Calculations on La6IrO12 (R-3) with HSE06 yield an a of 10.28 angstrom, a lattice parameter c of 9.903 angstrom, a volumetric mass density of 6.694 g cm⁻³, an avg. NN distance rNN of 2.185 angstrom, a shortest La–neighbor distance in the first coordination shell of 2.326 angstrom and a distance from La to its farthest first-shell neighbor of 2.759 angstrom.
With rev-vdW-DF2, we obtain for WC-type RuB (+3.6% (11-20) biaxial strain, out-of-plane dimension fixed) a DOS within ~0.2 eV of EF of 0.308 states/eV per atom, an average Fermi velocity of 6.017 10⁵ m/s, an E_strained − E_unstrained of 59.47 meV per atom and a half-trace of the in-plane stress tensor (compression negative) of 23.85 GPa.
Calculations on free holes in tetragonal Al1 In2 P3 (I-4m2) with HSE06 with spin–orbit coupling yield a Seebeck coefficient S at room temperature and doping concentration 1e+18 cm⁻³ of 468 μV K⁻¹, a Seebeck coefficient S at room temperature and doping concentration 1e+19 cm⁻³ of 279 μV K⁻¹, a Seebeck coefficient S at room temperature and doping concentration 1e+20 cm⁻³ of 125 μV K⁻¹ and a Seebeck coefficient S at room temperature and doping concentration 1e+21 cm⁻³ of 50 μV K⁻¹.
Calculations on a (101)-oriented surface of tetragonal Eu1 Pd2 Si2 (I4/mmm) (Eu-terminated, with Pd beneath and, on the other side, Pd-terminated, with Si beneath) with r²SCAN yield an avg. surface energy γs of 1.35 J m⁻² and a mean surface stress (fxx + fyy)/2 (tension positive) of 0.9 N/m.
With r²SCAN, we obtain for Cs3HF2 (P-3m1) a static relative permittivity of 8.5.
With r²SCAN and r²SCAN+rVV10, we obtain for orthorhombic Br4 Cs1 Tl1 (P212121) a static relative permittivity of 7.0.
With r²SCAN, we obtain for tetragonal ordered MgSe0.5S0.5 (P-4m2) a net magnetic moment μ of 0.00 μB per atom.
With r²SCAN, we obtain for monoclinic C3 La1 Sc1 W2 (Cm) an elastic stiffness constant C11 of 267 GPa, an elastic stiffness constant C12 of 109 GPa, an elastic stiffness constant C13 of 127 GPa, an elastic stiffness constant C22 of 241 GPa, an elastic stiffness constant C23 of 75.9 GPa and an elastic stiffness constant C33 of 343 GPa.
With rev-vdW-DF2, we obtain for monoclinic Al8 Ir1 Pt4 Rh1 (P2/m) a DOS within ~0.4 eV of EF of 0.169 states/eV per atom.
With r²SCAN, we obtain for tetragonal Ge2 Ir1 Pt1 Y1 (P4/nmm) a formation enthalpy of -0.92 eV per atom.
With r²SCAN, we obtain for monoclinic In5 Mg1 Pt3 (C2/c) a mean atomic volume of 21.6 Å3/atom.
With r²SCAN, we obtain for orthorhombic La2 O5 Ti1 (Cmc21) a volumetric mass density of 5.39 g cm⁻³, a formation energy with respect to competing phases of 85 meV per atom and a cohesive energy of 6.94 eV per atom. Experimentally, La2 O5 Ti1 (Pnma) has a density of 5500 kg/m³.